Simulation summary

According to PBE0, KInTe2O6 (No. 62) has an E_form of -1.35 eV atom⁻¹.
According to rVV10, W2STe2Se (Cm) (remark: doubtful: it relaxed to a cell whose proportions differ from the given one's by over 8%) has an E_form of -0.28 eV atom⁻¹.
At the DFT-r2SCAN level, a random alloy of LaY0.875In0.125O3 (Pnma) shows an E_form of -3.64 eV atom⁻¹.
According to r2SCAN+rVV10, La2PdTe3 (Pnma) has an E_form of -1.61 eV atom⁻¹.
According to PET-MAD-S 1.6 (machine-learned potential), SnZn2GeP4 (No. 82) has an E_form of -0.28 eV atom⁻¹.
At the DFT-r2SCAN level, TiSi2O6 (No. 15) shows an E_form of -3.10 eV atom⁻¹.
According to DFT-HSE06, InZn2Sr (No. 216) has an E_form of -0.09 eV atom⁻¹.
At the r2SCAN+rVV10 level, OsAgNa2Cl8 (No. 10) shows an E_form of -1.13 eV atom⁻¹.
At the DFT-r2SCAN level, Tc2Mo3Si3 (No. 87) shows an E_form of -0.40 eV atom⁻¹.
According to revTPSS, Al4ZnNi2La (No. 71) has an E_form of -0.52 eV atom⁻¹.
According to DFT-r2SCAN, PdMnFe6B4 (No. 38) has an E_form of -0.18 eV atom⁻¹.
At the DFT-r2SCAN level, Mn5Ge3 (No. 15) shows an E_form of -0.13 eV atom⁻¹.
According to SevenNet-0 (machine-learned potential), GaZn2AgO4 (No. 39) has an E_form of -1.27 eV atom⁻¹.
According to DFT-r2SCAN, OsTiLi4O6 (No. 5) has an E_form of -2.24 eV atom⁻¹.
According to DFT-r2SCAN, In2TiHf5 (No. 139) has an E_form of -0.14 eV atom⁻¹.
At the DFT-r2SCAN level, BiNi6Y12 (No. 204) shows an E_form of -0.39 eV atom⁻¹.
At the DFT-r2SCAN level, marcasite-type ruthenium diarsenide shows an E_form of -0.46 eV atom⁻¹.
According to DFT-r2SCAN, AlMnCr (No. 107) has an E_form of -0.02 eV atom⁻¹.
According to BEEF-vdW, VZn2O4 (No. 227) (remark: doubtful: it includes the strain energy of another functional's geometry) has an E_form of -1.77 eV atom⁻¹.
At the r2SCAN+rVV10 level, BaYbMnSe3 (Cmcm) shows an E_form of -1.88 eV atom⁻¹.
At the DFT-r2SCAN level, Al4CuTa5 (No. 123) shows an E_form of -0.20 eV atom⁻¹.
At the r2SCAN+rVV10 level, Ca2CI (P2/m) shows an E_form of -0.75 eV atom⁻¹.
According to DFT-r2SCAN, Ga6InZn6 (No. 71) has an E_form of 0.10 eV atom⁻¹.
According to DFT (LDA), Al3GaIn4As8 (No. 119) (remark: doubtful: it includes the strain energy of another functional's geometry) has an E_form of -0.30 eV atom⁻¹.
According to DFT-HSE06, MnPtTe4 (No. 10) (remark: not the ground state; doubtful: it includes the strain energy of another functional's geometry) has an E_form of -0.40 eV atom⁻¹.
According to DFT-r2SCAN, GeSi8As7 (P2/m) has an E_form of -0.08 eV atom⁻¹.
At the r2SCAN+U level, zinc cobaltite (No. 227) shows an E_form of -1.44 eV atom⁻¹.
At the DFT-r2SCAN level, Pd6MnNb (No. 123) shows an E_form of -0.46 eV atom⁻¹.
According to DFT-r2SCAN, Ir5Mg2GeB2 (No. 127) has an E_form of -0.55 eV atom⁻¹.
At the DFT-r2SCAN level, Ga4Rh5Mn (No. 123) shows an E_form of -0.71 eV atom⁻¹.
At the r2SCAN+rVV10 level, Eu2AtBr3 (No. 186) shows an E_form of -2.09 eV atom⁻¹.
At the DFT-r2SCAN level, AgLa4GeN (No. 63) shows an E_form of -0.81 eV atom⁻¹.